First-principles data

BaSnO3 (R-3m) / r2SCAN / Ba 5p electron count per atom (filled states) 5.9 / occupied Ba 5p band center relative to the valence band maximum -10.90 eV / Sn 5s electron count per atom (filled states) 0.6 / occupied Sn 5s band center relative to the valence band maximum -6.09 eV / Sn 5p electron count per atom (filled states) 0.9 / occupied Sn 5p band center relative to the valence band maximum -3.45 eV
HfZrCu2Ga2 (P-6m2) / r2SCAN / density of states at the Fermi level 0.23 per eV per atom
CaF2-type PtAl2, Zn_Pt center, 1 in 8 / PBEsol / electronic density of states near the Fermi level (within about 0.4 eV) 0.370 states/eV per atom
In7Sb (Fm-3m) / r2SCAN (remark: elastically unstable) / mass density 7.18 g/cc
NpCu2Ge2 (I4/mmm) / r2SCAN / magnitude of the Ge quadrupole coupling constant 36.9 MHz / frequency of the uppermost Ge NQR line 6.14 MHz
MgSbSe2I (C2/m), -1.6% uniaxial strain along [100] / PBEsol / lowest ω_opt(Γ) (< 0 if imaginary) 39.86 1/cm / mean high-frequency relative permittivity 9.935 / long-wavelength refractive index n_∞ averaged over polarisation directions 3.152
Y5Ga3N8 (C222), on the lattice of Sc5Ga3N8 / TASK / optical absorption threshold at 10 per micron 3.193 eV / reflectance R at λ = 589 nm 22.87 % / optical constant n at 589 nm 2.820 / optical extinction coefficient at a wavelength of 589 nm 0.179 / optical constant n at 193 nm 2.550 / optical extinction coefficient at a wavelength of 193 nm 1.111
K3CeF8 (Pm-3m) / r2SCAN / volume-specific absorption cross-section σ_abs/V of a small sphere in H₂O (400–700 nm) 1.7 μm²/μm³ / volume-specific absorption cross-section σ_abs/V of a small sphere in H₂O (700–1350 nm) 0.79 μm²/μm³
C2H5CuO4P (P21/c) / r2SCAN+rVV10 / b-axis hole effective mass 6.9 m0 / effective mass of holes at 17° to the ab-plane normal 27 m0 / valence-band hole effective mass at an angle of 17° to a 48 m0
Sc8O7 (Fm-3m), spin-orbit: if heavy / isotropic Eliashberg theory in r2SCAN / isotropic Migdal–Eliashberg critical temperature 31.3 K
47ZnO–21SiO2–17SnO2–15WO3 glass (mol%) / r2SCAN+rVV10 (remark: a learned potential made the glass) / Cahill–Pohl κ_min at 300 K 0.88 W/m-K / high-temperature amorphous limit of thermal conductivity (Cahill–Pohl) 0.97 W/m-K / longitudinal wave velocity 4.57 km/s / shear-wave velocity V_S 2.43 km/s
Rb2NpPu2Se6 (C2/m) / r2SCAN+rVV10 / effective valence band density of states (300 K) 1.1e+21 cm^-3 / energy separation to the next valence band of the same spin 0.00 eV / energy separation between the spin-up and spin-down valence-band maxima 1.14 eV
CsTmZnTe3 (Cmcm), (010) surface, ending in Cs over 2 Te, from the bulk band edges / HSE06 (remark: 4f levels left out) / E_vac − E_CBM 0.87 eV
junction between Zn0.625Mg0.375Se0.75Te0.25 and ZnMgSe (Zn fraction 0.1875), pseudomorphic on InP(001) / HSE06+SOC / electron barrier from Zn0.625Mg0.375Se0.75Te0.25 into Zn0.1875Mg0.8125Se 0.201 eV / hole barrier from Zn0.625Mg0.375Se0.75Te0.25 into Zn0.1875Mg0.8125Se 0.816 eV / computed bandgap of Zn0.625Mg0.375Se0.75Te0.25 2.20 eV / computed bandgap of Zn0.1875Mg0.8125Se 3.22 eV
KCdBr2Cl (P21/m) / r2SCAN+rVV10 / Bader partial charge averaged over K sites 0.86 e / Bader partial charge averaged over Cd sites 1.12 e / Bader partial charge averaged over Br sites -0.62 e / Bader partial charge averaged over Cl sites -0.73 e
ScZrPtZn (Pmmm) / r2SCAN / 450 nm reflectance 43 % / 550 nm reflectance 49 % / 633 nm reflectance 55 % / 650 nm reflectance 56 %